First-principles data

Compound & Space group & System & Functional & Work function Φ [eV] \\
\hline
IrMn$_{8}$ & I4/mmm & (211)-oriented surface & r2SCAN & 4.01 \\
TaMo2 & P4/mmm & (110) surface, 6.7 Å film & HSE06 & 4.72 \\
LaO & Fm-3m & (100)-oriented surface & PBEsol & 2.13 \\
PoYb & Fm-3m & (110)-oriented surface, top layer a half-occupied layer of PoYb, then PoYb & r2SCAN+rVV10 & 2.99 \\